Computed values

| crystal | symmetry | theory | CV at 50 K [J/(mol K)] | CV at 100 K [J/(mol K)] | CV at 200 K [J/(mol K)] | CV at 298 K [J/(mol K)] | CV at 600 K [J/(mol K)] | CV at 1000 K [J/(mol K)] |
|---|---|---|---|---|---|---|---|---|
| MgCo2(PO4)2 | P21/c | r2SCAN+U | 27 | 86 | 168 | 216 | 282 | 307 |
| TaW₃ | Cmcm | DFT-r2SCAN | 23.6 | 64.4 | 88.8 | 94.4 | 98.4 | 99.2 |
| Tl₆SCl₄ | P4/mnc | r2SCAN+rVV10 | 180 | 239 | 264 | 270 | 273 | 274 |
| skutterudite SrRu₄Sb₁₂ | - | DFT-r2SCAN | 155 | 306 | 388 | 408 | 420 | 423 |
| Pr₄O₄(PO₄)Cl | Pmn2₁ | DFT-r2SCAN | 64 | 136 | 224 | 270 | 322 | 339 |
| Y₂Cu(SO₄)₂(TeO₃)₂ | P1̄ | DFT-r2SCAN | 69 | 174 | 298 | 370 | 466 | 500 |
| La₂NiMnO₆ | P2₁/c | r2SCAN+U | 31 | 84 | 161 | 199 | 234 | 244 |
| CsIn₃O₅ | Pnma | DFT-r2SCAN | 47.7 | 95.4 | 156.6 | 186.3 | 213.3 | 220.5 |
| CoU₂S₅ | C2/c | DFT-r2SCAN | 55.2 | 116.0 | 168.8 | 184.8 | 196.0 | 198.4 |
| Gd2Si2O7 | P41212 | DFT-r2SCAN | 29 | 79 | 148 | 190 | 244 | 262 |
| Mg2In2Te5 | P-3m1 | r2SCAN+rVV10 | 107.1 | 171.9 | 207.9 | 216.9 | 222.3 | 224.1 |
| Mg₃MnNi₂ | Fd3̄m | DFT-r2SCAN | 22.8 | 78.6 | 124.8 | 137.4 | 146.4 | 148.8 |